DFT results

- Nb$_{5}$Pd in Cmmm, biaxial ε$_{∥}$ = -2%, (010) plane: HSE06 DOS within ~0.2 eV of E$_{F}$ 0.651 states/eV per atom, strain energy E$_{s}$ 12.35 meV atom⁻¹, direction-averaged in-plane stress σ$_{ip}$ (positive for tension) -5.556 GPa
- LiGdSi2N4 in I-4, (101) surface: r2SCAN (remark: may be polar) γ$_{surf}$ 1.76 J m-2
- V$_{2}$WO$_{7}$ in P-1: r²SCAN+U+rVV10 density 5.40 g/cm³, energy above the convex hull of competing phases 90 meV atom⁻¹; vs experiment: V2WO7 (monoclinic, C2): density 5.41 g/cm³ (directly measured, not X-ray)
- YAH (YAlO$_{3}$): vdW-DF3-opt2 formation enthalpy -3.48 eV atom⁻¹; vs experiment: YAlO3 (perovskite, Pnma): formation enthalpy -1813.4 kJ/mol (298 K)
- LiSrSbS$_{3}$ in P2$_{1}$/c, at T = 300 K: r2SCAN frequency below which phonons contribute 50% of κ$_{L}$ 37 cm^-1, frequency below which phonons contribute 90% of κ$_{L}$ 87 cm^-1
- BaCaIr2N2 in P-4m2, neutral N interstitial, 24-atom cell: HSE06 (remark: doubtful) DOS within ~0.4 eV of E$_{F}$ 0.219 states/eV per atom
- Ti$_{3}$Mn$_{2}$Ru in P4/mmm: r2SCAN imaginary dielectric function ε$_{2}$ (interband only) at 3 eV 21, imaginary dielectric function ε$_{2}$ (interband only) at 5 eV 12
- C$_{12}$H$_{15}$F$_{3}$N$_{4}$O$_{2}$Sn in P-1: r²SCAN+rVV10 nearest-neighbour C–H distance 1.08 Å, nearest-neighbour C–O distance 1.22 Å, nearest-neighbour C–N distance 1.34 Å, nearest-neighbour Sn–F distance 1.94 Å